DFT-r2SCAN gives CuSn(SO4)2 (space group P-1) a total magnetic moment of 0.00 μB per formula unit.
DFT-r2SCAN predicts that BiOCl (space group P4/ncc) has a total magnetic moment of 0.00 μB/formula unit.
TM predicts that Pt6TaV (space group Cmmm) (remark: another spin order may be lower) has a net magnetic moment per formula unit of 0.84 μB.
r2SCAN+rVV10 predicts that Y3Si6N11 (space group P4bm) has a total magnetic moment per formula unit of 0.00 μB.